First-principles data

r2SCAN+rVV10 gives Rb3Cr2H9 [R3m] a total magnetic moment of 0.00 μB per formula unit. r2SCAN gives orthorhombic Sc₃SiC₃ [Cmcm, no. 63] a magnetic moment per formula unit of 0.00 μB. r2SCAN+rVV10 predicts that orthorhombic Ba₂SnSb₂ [Immm, no. 71] has a magnetic moment per formula unit of 0.00 μB. r2SCAN gives orthorhombic Mn₄Ni₃Cu₃Si₂ [Amm2, no. 38] a net moment per formula unit of 0.00 μB. r2SCAN gives orthorhombic MnCrF₄ [Cmmm, no. 65] (remark: another spin order may be lower) a magnetic moment of 1.00 μB/formula unit. r2SCAN gives orthorhombic BaAu₂SnS₄ [C222₁, no. 20] a net moment per formula unit of 0.00 μB. PBEsol predicts that Ca2MgRhO6 [R-3] (remark: another spin order may be lower) has a magnetic moment per formula unit of 2.28 μB. r2SCAN predicts that orthorhombic Sr₄TiCoO₈ [Cmmm, no. 65] (remark: other calculations of this phase find no net moment) has a magnetic moment of 1.00 μB/formula unit. r2SCAN+U+rVV10 predicts that MnI2 [Pnnm] has a net magnetic moment of 0.00 μB per formula unit. PBEsol predicts that hexagonal LaPd₂Al₃ [P6/mmm, no. 191] has a magnetic moment of 0.00 μB per formula unit. LDA gives cubic VCrMnGe [F4̄3m, no. 216] a magnetic moment of 0.00 μB/formula unit. PBE gives HfSiTe [Cmcm] a net magnetic moment of 0.00 μB/formula unit. HSEsol predicts that monoclinic LiGaSn₂Se₆ [Cc, no. 9] has a magnetic moment per formula unit of 0.00 μB. LDA gives hexagonal FeTe₂ [P6₃/mmc, no. 194] (remark: another spin order may be lower) a net moment per formula unit of 1.69 μB. r2SCAN+rVV10 gives matlockite-type BaHCl a total spin moment of 0.00 μB per formula unit. r2SCAN+rVV10 predicts that monoclinic Ba₈(BrO₃)(O₂)₂Br₁₁ [Cm, no. 8] has a net moment per formula unit of 0.00 μB.